Simulation summary

TiV5Mn4 (P4/mmm, No. 123) by LDA -> calculated band gap 0.00 eV
C16H30Si2 (P-1, No. 2) by HSE06 -> calculated band gap 4.85 eV